Compound	Symmetry	Functional	Cell volume V [Å³]	Number of formula units Z
Ti2Ru4IrAl3	P4mm	DFT (r2SCAN)	137.8	1